Crystal; Space group; System; Method; Remark; Result
BiSb₂; C2/m; -; r²SCAN+rVV10; -; atomic volume 34.3 Å³/atom
Fe₂TaTe₃; P2₁/m; temperature: 300 K; r²SCAN+rVV10; "metallic, and in good metals electrons carry most of the heat; the lattice part leaves out scattering by electrons, so may be too high"; "phonon thermal conductivity along the a axis 1.5 W m-1 K-1; lattice contribution to the b-axis thermal conductivity 3.7 W m-1 K-1; lattice thermal conductivity along the c axis 2.3 W m-1 K-1"
AuCaCuGa₂; I4̄m2; -; r2SCAN meta-GGA; -; "perceptual lightness L* 87; colour parameter a* -3; color parameter b* 13; C* 13"
CNRuW₃; C2; -; DFT-LDA; -; mean density of states in a window of roughly ±0.4 eV centred on E_F 0.520 states/eV per atom
P (phosphorus); P3̄m1; (0001) surface plane, P-terminated, with P beneath, from the bulk band edges; HSE06 hybrid DFT; -; conduction band minimum below the vacuum level 4.52 eV
Al₇Cs₂Ge₃Ir₄Ru₈Si₂; I4/mmm; -; r²SCAN+rVV10; -; "energy relative to the most stable decomposition products 87 meV per atom; cohesion energy 5.76 eV atom⁻¹"
In5GaAlP7; R3m; -1.2% biaxial strain in the (0001) plane; GGA-PBEsol; -; "orientationally averaged effective hole mass (harmonic average) 0.191 m_e; strain energy 3.301 meV per atom; mean in-plane normal stress in the tension-positive convention -1.833 GPa"
Hg0.5Zn0.5Se/In0.4375Al0.5625P on In0.25Ga0.75As(110); -; -; HSE06 + SOC; -; "valence band discontinuity ΔE_v (positive if higher in Hg₀.₅Zn₀.₅Se) 0.237 eV; computed bandgap of Hg₀.₅Zn₀.₅Se 0.827 eV; computed bandgap of In₀.₄₃₇₅Al₀.₅₆₂₅P 2.10 eV"
PdS₄Sb₂; P2₁/c; -; r²SCAN+rVV10; -; "computed minimum direct energy gap 1.03 eV; computed band gap in the presence of spin-orbit coupling 0.79 eV"
CrO₆Pd₂; P1̄; -; r²SCAN+rVV10; -; "E_hull 127 meV per atom; cohesion energy 4.26 eV atom⁻¹; ρ_calc 5.97 g/cc"
SrLaCuSeS2; Cmcm; -; r²SCAN+rVV10; -; enthalpy of formation -1.90 eV atom⁻¹
RbDyO2; R-3m; O vacancy; HSE06 hybrid DFT; "further charges may be stable; 4f levels left out"; "E(1+/2+) - E_VBM 2.72 eV; E_CBM - E(1+/2+) 2.36 eV; E(0/1+) - E_VBM 4.17 eV; E_CBM - E(0/1+) 0.91 eV"